Computed values

Calculations on KAgOsBr₆ [P312] with r²SCAN+rVV10 yield a magnetic moment of 0.00 Bohr magnetons per atom.
Calculations on CaZn₂ [P6₃/mmc] with r²SCAN yield a magnetic moment of 0.00 Bohr magnetons per atom.